| crystal | space group | system | method | bulk modulus K [GPa] | experimental value |
|---|---|---|---|---|---|
| HN2O2PRa2 | Pnma | - | r2SCAN+rVV10 | 77 | - |
| Sr3Co2TiO9 | C2 | - | r2SCAN+U | 135 | - |
| AsGaS4 | I-4 | keeping the InAsS4 lattice | GGA-PBEsol | 13 | - |
| CoPdCu | Imm2 | - | EAM (force field) | 148 | - |
| CoPtSi | F-43m | - | r²SCAN | 170 | - |
| AsHfSi | I4/mmm | - | r²SCAN | 130 | - |
| C7H7CuINO2 | P21/c | - | r2SCAN+rVV10 | 15 | - |
| CaCu5-type lanthanum pentanickel | - | - | r2SCAN+D3 | 153 | bulk modulus = 127 GPa (hexagonal) |
| AgBa2Pt3Zn4 | P-4m2 | - | r²SCAN | 81 | - |
| La4IrIn3 | P4/mmm | - | r²SCAN | 55 | - |
| Ca2GePt | P21/m | - | r²SCAN | 53 | - |
| SiY3 | Pnma | - | r²SCAN | 58 | - |